compound & method & remark & lattice thermal conductivity κ$_L$ at room temperature [W/(m·K)] \\
\hline
amorphous Fe57B32Si11 & DFT (r2SCAN) & a learned potential made the glass; this method failed its lab check & 0.81 \\